[DFT-r2SCAN] NH3SO3 (Pbca): r2SCAN gap without the coupling = 6.45 eV
[DFT-r2SCAN] InZnCsCl4 (P2_1/m): r2SCAN gap without the coupling = 3.20 eV
[DFT-r2SCAN] LiTl2ScCl6 (Fm-3m): r2SCAN gap without the coupling = 4.20 eV